| Crystal | Space group | Method | Result |
|---|---|---|---|
| La3Ag4Zn4 | Immm | DFT (r2SCAN) | ε_1 at 633 nm -9.9; optical dielectric constant (imaginary part, 633 nm) 12 |
| stannite-type Cu2CdGeTe4 | - | r²SCAN+rVV10 | average volume per atom 28.2 Å³/atom |